Computed values

compound, space group, functional, result
tetragonal NiZnCu2O4, P4_122, r2SCAN+U, unit cell volume 311.4 Å³; number of formula units Z 4
NiSnF4, Fdd2, r2SCAN+U, unit cell volume 671.0 Å³; number of formula units Z 8; volume per atom 13.98 Å³
cubic In2Ca6O, Fm-3m, r²SCAN, unit cell volume (Z = 4) 983.9 Å³; volume per atom 27.33 Å³
MgTiF6, R-3, r²SCAN, unit cell volume (hexagonal axes) 317.8 Å³; number of atoms in the cell 24